DFT results

When ScZr4Te4 in I4/m is calculated with r²SCAN+rVV10, the volume of the conventional unit cell is 454.0 Å³ and the number of atoms in the cell is 18.
We ran DFT (PBEsol) on KLaHfTiO6 in F-43m, #216 and found that its unit cell volume (40 atoms) is 506.3 Å³.
When SrHfF6 in Fm-3m, #225 is calculated with DFT (r2SCAN), the volume of the conventional unit cell (Z = 4) is 690.2 Å³.
When K2Pt7 in R-3m, #166 is calculated with DFT (r2SCAN), the unit cell volume (hexagonal axes, Z = 6) is 1021 Å³ and the volume per atom is 18.90 Å³.
When BaSi2 (barium disilicide) in I41/amd, #141 is calculated with DFT (PBE), the unit cell volume (Z = 4) is 308.9 Å³.
We ran r²SCAN+D4 on Sc3Bi2I2 in R-3m, #166 and found that its conventional cell volume (hexagonal axes) is 636.1 Å³ and its number of atoms in the cell is 21.
When Ti5Nb5Si6 in Amm2, #38 is calculated with DFT (r2SCAN), the unit cell volume is 497.6 Å³, the number of atoms in the cell is 32 and the volume per atom is 15.55 Å³.
When TaPtGa in F-43m, #216 is calculated with DFT-LDA, the unit cell volume (Z = 4) is 209.9 Å³.
We ran EAM (force field) on AuAg in P-3m1, #164 and found that its volume of the unit cell (4 atoms) is 68.12 Å³.
We ran PET-MAD-S 1.6 (machine-learned potential) on KZnSb in P-6m2, #187 and found that its unit-cell volume (3 atoms) is 93.77 Å³.
We ran PET-OMat-S (machine-learned potential) on Mn2Ir in C2/m, #12 and found that its unit-cell volume (12 atoms) is 143.4 Å³ and its volume per atom is 11.95 Å³.
We ran MACE-MPA-0 (machine-learned potential) on NaSr2AcTe2Se2 in P2/m, #10 and found that its cell volume V (8 atoms) is 272.4 Å³.
We ran DFT (PBEsol) on Cu2AgSbTe4 in C2/m, #12 and found that its cell volume (16 atoms) is 391.3 Å³.
We ran DFT (PBEsol) on La3CoAl3Si2 in P-62m and found that its volume of the conventional unit cell (9 atoms) is 187.4 Å³ and its volume per atom is 20.83 Å³.
We ran DFT (r2SCAN) on V5Ru in Cmmm, #65 and found that its unit cell volume is 158.0 Å³, its number of formula units Z is 2 and its volume per atom is 13.16 Å³.
We ran rVV10 on SnGe5Si2 in Cmm2, #35 and found that its cell volume V is 402.9 Å³ and its number of formula units Z is 2.
When Ti5As6 in P-31c, #163 is calculated with DFT (r2SCAN), the unit cell volume is 413.4 Å³ and the number of formula units Z is 2.
We ran TM on MgMnCu2N in P4/mmm, #123 and found that its unit cell volume (Z = 1) is 60.25 Å³ and its volume per atom is 12.05 Å³.
When La6Te4SO in C2/m, #12 is calculated with r²SCAN+D4, the cell volume V is 700.0 Å³, the number of atoms in the cell is 24 and the volume per atom is 29.17 Å³.
We ran DFT (r2SCAN) on Pd2CuSn in P4/mmm and found that its unit cell volume is 61.39 Å³ and its number of formula units Z is 1.
When Al4As3Sb in P-4m2, #115 is calculated with DFT (r2SCAN), the volume of the conventional unit cell is 195.5 Å³ and the number of formula units Z is 1.
When In3Ga4NAs6 in Cm, #8 is calculated with hybrid DFT (HSE06), the volume of the conventional unit cell (28 atoms) is 645.0 Å³.
We ran MACE-MPA-0 (machine-learned potential) on C in R-3 and found that its conventional cell volume (hexagonal axes, 24 atoms) is 132.2 Å³.
We ran PET-OMAD-S (machine-learned potential) on GaAl4SbAs4 in Imm2 and found that its cell volume is 479.0 Å³ and its number of atoms in the cell is 20.
When Heusler MnFe2Si is calculated with DFT (PBE), the unit-cell volume is 175.6 Å³, the number of atoms in the cell is 16 and the volume per atom is 10.98 Å³.
We ran AM05 on In3AlP3Sb in R3m, #160 and found that its cell volume V (hexagonal axes) is 639.6 Å³ and its number of formula units Z is 3.
When Zn2W3O8 in P213, #198 is calculated with r²SCAN+U, the conventional cell volume (52 atoms) is 601.6 Å³.
We ran DFT (r2SCAN) on CaY2HfSe6 in Cmcm, #63 and found that its unit cell volume is 1168 Å³ and its number of formula units Z is 4.
When CsSrMnCrN4 in Pbcm, #57 is calculated with DFT (PBEsol), the unit-cell volume is 517.4 Å³, the number of atoms in the cell is 32 and the volume per atom is 16.17 Å³.
When Rb3Cd7 in Cmmm, #65 is calculated with DFT (r2SCAN), the cell volume (Z = 2) is 691.6 Å³.
When Dy2HoIn3Te6 in C2/m is calculated with r²SCAN+rVV10, the conventional cell volume is 791.3 Å³, the number of formula units Z is 2 and the volume per atom is 32.97 Å³.
We ran B3LYP on TlAsSe2 in P21/c, #14 (remark: it relaxed far from the starting structure) and found that its unit cell volume (64 atoms) is 2319 Å³.